Computed values

1. SnSiO₄ [Cmmm]: rigid-ion Morse (force field) unit cell volume 121.0 Å³, number of formula units Z 2